First-principles data

Within SevenNet-0 (machine-learned potential), CdGe2ZnO4 (Cmmm) is found to have a volume of the conventional unit cell of 207.1 Å³ and a number of formula units Z of 2.
In2Sn2O7 (Fd-3m) was studied in r2SCAN, where its unit-cell volume (88 atoms) equals 1072 Å³ and its volume per atom equals 12.18 Å³.
MgZnTe2 (Pmc21) was studied in CHGNet 0.3.0 (machine-learned potential), where its volume of the unit cell equals 254.8 Å³, its number of formula units Z equals 2 and its volume per atom equals 31.85 Å³.
Within r2SCAN+rVV10, Sr5AlI5 (strontium aluminum iodide) (C2/m) is found to have a cell volume (22 atoms) of 937.4 Å³.
Within r2SCAN, RbAuO (rubidium gold oxide) (I4/mmm) is found to have a cell volume V (24 atoms) of 577.9 Å³.
Within AM05, Pb2GaNbO6 (P4/mmm) is found to have a unit-cell volume of 125.5 Å³ and a number of atoms in the cell of 10.
Within PBE+D4, rock salt NaF is found to have a unit-cell volume (8 atoms) of 102.1 Å³.
ordered Mg0.5Hg0.5Te0.25Se0.75 (Cm) was studied in HSE06, where its cell volume V (16 atoms) equals 470.6 Å³.
Within HSE06, CaAlGaPo4 (I222) is found to have a volume of the conventional unit cell of 476.8 Å³ and a number of formula units Z of 2.
Within PW91, IrS2 (Pa-3) is found to have a conventional cell volume of 190.1 Å³ and a number of atoms in the cell of 12.
Na2U2SnSe6 (C2/m) was studied in r2SCAN+rVV10, where its unit cell volume (22 atoms) equals 617.8 Å³ and its volume per atom equals 28.08 Å³.
YAgTe2 (yttrium silver telluride) (P-3m1) was studied in PBEsol, where its volume of the unit cell equals 108.7 Å³ and its number of atoms in the cell equals 4.
Within r2SCAN, B-Nb2O5 is found to have a unit cell volume of 338.0 Å³ and a number of formula units Z of 4.
Cd2NbSbO7 (Imma) was studied in r2SCAN, where its unit cell volume equals 556.6 Å³, its number of formula units Z equals 4 and its volume per atom equals 12.65 Å³.
Ti3Ta2NbMn3Ru3 (Cmm2) was studied in vdW-DF3-opt1, where its cell volume V (Z = 2) equals 338.7 Å³ and its volume per atom equals 14.11 Å³.
Ge3SSeTe (P3m1) was studied in PBEsol, where its volume of the unit cell (Z = 1) equals 134.1 Å³.
Within LDA, α-GeTe is found to have a unit cell volume (hexagonal axes, 6 atoms) of 158.3 Å³.
Within r2SCAN, Al2PBi (I-42d) is found to have a volume of the unit cell (16 atoms) of 408.0 Å³ and a volume per atom of 25.50 Å³.
PbFe2O4 (lead iron oxide) (R-3) was studied in r2SCAN+U, where its volume of the conventional unit cell (hexagonal axes, Z = 6) equals 747.2 Å³.
Within r2SCAN, intermetallic SrMg2Pd (Cmcm) is found to have a unit-cell volume of 406.4 Å³ and a number of formula units Z of 4.
Cs2GeI4 (I4/mmm) was studied in HSE06+D3, where its cell volume equals 623.6 Å³ and its number of atoms in the cell equals 14.
Within PBEsol, InGaN2 (P3m1) is found to have a cell volume V of 53.59 Å³ and a number of atoms in the cell of 4.
ordered W0.5Mo0.5 (Cmmm) was studied in r2SCAN, where its unit cell volume equals 189.4 Å³ and its number of atoms in the cell equals 12.
Rb2Cu9S6 (rubidium copper sulfide) (P2) was studied in r2SCAN, where its volume of the conventional unit cell (Z = 1) equals 329.6 Å³.
alpha-quartz-type GaAsO4 (P3121) was studied in r2SCAN, where its unit cell volume equals 247.5 Å³, its number of formula units Z equals 3 and its volume per atom equals 13.75 Å³.
KHf3N4 (potassium hafnium nitride) (R3m) was studied in r2SCAN, where its volume of the unit cell (hexagonal axes, 24 atoms) equals 323.3 Å³ and its volume per atom equals 13.47 Å³.
Within MACE-MPA-0 (machine-learned potential), TiMo2AlC2 (titanium molybdenum aluminum carbide) (P63/mmc) is found to have a conventional cell volume (Z = 2) of 145.6 Å³.
Within MACE-MPA-0 (machine-learned potential), SrPbHf2O6 (strontium lead hafnium oxide) (P4/mmm) is found to have a conventional cell volume (10 atoms) of 142.8 Å³.
ordered MgS0.5Se0.25Te0.25 (Amm2) was studied in PET-OMat-S+D3(BJ) (machine-learned potential), where its volume of the conventional unit cell (16 atoms) equals 408.7 Å³.
NiAs-type CrSe (P63/mmc) was studied in PBEsol (remark: not the ground state), where its volume of the unit cell equals 68.00 Å³, its number of atoms in the cell equals 4 and its volume per atom equals 17.00 Å³.
V2WTiO8 (vanadium tungsten titanium oxide) (Pm) was studied in PBE, where its volume of the conventional unit cell (Z = 1) equals 128.4 Å³ and its volume per atom equals 10.70 Å³.
Ni3Ge4 (nickel germanide) (C2/m) was studied in PET-OMat-S (machine-learned potential), where its unit cell volume equals 202.1 Å³ and its number of formula units Z equals 2.